Task: estimate the r2SCAN+rVV10 shifted to the HSE06 gap result for Rb4Y3NpS8 (space group R-3m).
Answer: calculated energy difference ΔE (absorption onset minus band gap) 0.05 eV, direct-transition absorption onset at α = 10 × 10⁴ cm⁻¹ 4.34 eV, α at 589 nm (direct transitions only) 3.0 per μm and limiting efficiency of a 0.5-micrometre-thick solar cell based on the direct absorption spectrum 23.5 %

Q: What does r2SCAN+U shifted to the HSE06 gap give for CrMoSiO6 (space group P42nm)?
A: The calculated energy difference ΔE (absorption onset minus band gap) is 0.25 eV, the direct-transition absorption onset at α = 10 × 10⁴ cm⁻¹ is 3.09 eV, the α at 589 nm (direct transitions only) is 0.00 per μm and the limiting efficiency of a 0.5-micrometre-thick solar cell based on the direct absorption spectrum is 12.1 %.

Q: What does r2SCAN shifted to the HSE06 gap give for Ag2 Ba1 S3 Se1 Si1 (space group P1)?
A: The calculated energy difference ΔE (absorption onset minus band gap) is 1.31 eV, the direct-transition absorption onset at α = 10 × 10⁴ cm⁻¹ is 3.59 eV, the α at 589 nm (direct transitions only) is 0.045 per μm and the limiting efficiency of a 0.5-micrometre-thick solar cell based on the direct absorption spectrum is 4.6 %.

Task: estimate the r2SCAN+U shifted to the HSE06 gap result for Ce1 La1 Mo2 O8 (space group I-4).
Answer: calculated energy difference ΔE (absorption onset minus band gap) 0.21 eV, direct-transition absorption onset at α = 10 × 10⁴ cm⁻¹ 4.92 eV, α at 589 nm (direct transitions only) 3.1 per μm and limiting efficiency of a 0.5-micrometre-thick solar cell based on the direct absorption spectrum 22.1 %

Q: What does r2SCAN shifted to the HSE06 gap give for AgZn2WO6 (space group P1)?
A: The calculated energy difference ΔE (absorption onset minus band gap) is 0.19 eV and the direct-transition absorption onset at α = 10 × 10⁴ cm⁻¹ is 2.07 eV.

Q: What does r2SCAN+rVV10 shifted to the HSE06 gap give for Cl3 I1 Nb1 (space group Immm)?
A: The calculated energy difference ΔE (absorption onset minus band gap) is 0.36 eV, the direct-transition absorption onset at α = 10 × 10⁴ cm⁻¹ is 3.16 eV, the α at 589 nm (direct transitions only) is 0.30 per μm and the limiting efficiency of a 0.5-micrometre-thick solar cell based on the direct absorption spectrum is 15.1 %.

Task: estimate the r2SCAN+rVV10 shifted to the HSE06 gap result for Mo1 S4 Ta1 (space group Cm).
Answer: calculated energy difference ΔE (absorption onset minus band gap) 0.14 eV, direct-transition absorption onset at α = 10 × 10⁴ cm⁻¹ 0.75 eV, α at 589 nm (direct transitions only) 2.0 per μm and limiting efficiency of a 0.5-micrometre-thick solar cell based on the direct absorption spectrum 17.2 %

Q: What does r2SCAN+U shifted to the HSE06 gap give for Co4 O8 Zn1 (space group C2/m)?
A: The calculated energy difference ΔE (absorption onset minus band gap) is 0.09 eV, the direct-transition absorption onset at α = 10 × 10⁴ cm⁻¹ is 2.97 eV, the α at 589 nm (direct transitions only) is 0.00 per μm and the limiting efficiency of a 0.5-micrometre-thick solar cell based on the direct absorption spectrum is 13.0 %.